* Cd1 Hg1 S4 Zn2 (P3m1): SevenNet-l3i5+D3(BJ) (machine-learned potential) unit cell volume 179.7 Å³, number of atoms in the cell 8